When a Se antisite on the Zn site in Zn3Te2Se in Cc (position 4a, x/a = 0.03, y/b = 0.42, z/c = 0.02) is calculated with r2SCAN+rVV10 with HSE06 band edges (remark: further charges may be stable), the double donor level (2+/1+) above E_v is 0.02 eV, the double donor level (2+/1+) below E_c is 2.20 eV, the donor level (1+/0) above E_v is 0.40 eV, the donor level (1+/0) below E_c is 1.83 eV, the transition level (0/2−) above E_v is 1.33 eV and the transition level (0/2−) below E_c is 0.90 eV. We ran HSE06 hybrid DFT on vanadium substituting for Al in alpha-Al2O3 and found that its double donor level (2+/1+) above E_v is 1.30 eV, its double donor level (2+/1+) below E_c is 6.79 eV, its donor level (1+/0) above E_v is 2.60 eV, its donor level (1+/0) below E_c is 5.49 eV, its acceptor level (0/1−) above E_v is 5.05 eV and its acceptor level (0/1−) below E_c is 3.05 eV. We ran HSE06 hybrid DFT on a Zn antisite on the As site in Zn4O9As2 in P21/c (at (0.34, 0.5, 0.73) on a 4e lattice site) and found that its triple acceptor level (2−/3−) above E_v is 1.93 eV and its triple acceptor level (2−/3−) below E_c is 1.88 eV. We ran HSE06 hybrid DFT on N substituting for O in ZnO (remark: the host may rearrange around N_O(+3)) and found that its transition level (3+/0) above E_v is 0.49 eV and its transition level (3+/0) below E_c is 2.04 eV.